Computed values

crystal  space group  theory  result
AlCoRuTa  P4mm  r²SCAN  unit cell volume 55.16 Å³; number of formula units Z 1
KCaSb  P4/nmm  r²SCAN  unit cell volume 234.5 Å³; number of atoms in the cell 6
SnAu₃La₃Mg₂  Amm2  MACE-MPA-0 (machine-learned potential)  unit cell volume 462.2 Å³; number of atoms in the cell 18
HgCdMgTe₃  P3m1  GGA-PBEsol  unit cell volume 204.4 Å³; number of formula units Z 1
LiMo₂P₃O₁₂  P-1  r2SCAN+U  unit cell volume (36 atoms) 470.5 Å³
MnCdSSe  R3m  SevenNet-0 (machine-learned potential)  unit cell volume (hexagonal axes, 12 atoms) 248.4 Å³
AuNbZr₂  P4₂/mmc  LDA  unit cell volume 149.6 Å³; number of formula units Z 2; volume per atom 18.70 Å³
3R-CuLaO₂  -  GGA-PBEsol  unit cell volume (hexagonal axes, 12 atoms) 212.5 Å³
ZnGeS₃  R-3  PET-MAD-S 1.6+D3(BJ) (machine-learned potential)  unit cell volume (hexagonal axes) 563.6 Å³; number of formula units Z 6; volume per atom 18.79 Å³
MnAl5  P-62m  LDA  unit cell volume (Z = 1) 82.45 Å³
La2Zn2BN3  Imm2  r²SCAN  unit cell volume (Z = 20) 2627 Å³
NbTaP₂  Cm  GGA-PBE  unit cell volume (16 atoms) 255.2 Å³